First-principles data

formula	space group	case	method	result
tetragonal YCoP	I41md	-	r2SCAN	mean Y Bader volume 14.4 Å3; mean Co Bader volume 15.4 Å3; mean P Bader volume 20.4 Å3
monoclinic Ba3Zn2P4	C2/m	temp. 300 K	r2SCAN+rVV10	median mean free path of heat-carrying phonons 33 nm; median group velocity of heat-carrying phonons 2.3 km s⁻¹; median heat-carrier lifetime 13 ps